Pd2NiSn (Fm-3m) by MACE-MPA-0 (machine-learned potential) -> unit cell volume 247.2 Å³, number of atoms in the cell 16, volume per atom 15.45 Å³
Y23Ir20 (P-3m1) by LDA -> unit cell volume 859.6 Å³, number of atoms in the cell 43
NbCoIrSi2 (I-4m2) by PET-OMat-S (machine-learned potential) -> unit cell volume 141.4 Å³, number of formula units Z 2
MgZrHg (P4/nmm) by LDA -> unit cell volume (6 atoms) 122.7 Å³, volume per atom 20.44 Å³